When a F-on-S substitution ($\mathrm{F_{S}}$) in NbS$_3$-I in #2 (2i site at (0.04, 0.13, 0.84), under the growth conditions most favorable for the defect) is calculated with r2SCAN+rVV10 with HSE06 band edges, the formation energy ΔE$_f$ with the Fermi level at the center of the bandgap is 0.98 eV.
When La$_3$AgGeS$_7$ in #173 is calculated with r²SCAN, the F$_{vib}$(50 K) is 34 meV per atom, the F$_{vib}$(100 K) is 31 meV per atom, the F$_{vib}$(200 K) is 12 meV per atom, the F$_{vib}$(298 K) is -16 meV per atom, the F$_{vib}$(600 K) is -146 meV per atom and the F$_{vib}$(1000 K) is -377 meV per atom.
When TaRu$_3$ in #44 is calculated with r²SCAN, the DOS at E$_F$ is 0.60 per eV per atom.
When a neutral Sn vacancy (site 1 of 2) in La9Co2Sn3 in P-3m1 (28-atom cell) is calculated with GGA-PBEsol, the density of states N(E) averaged over approximately E$_F$ ± 0.4 eV is 1.040 states/eV per atom.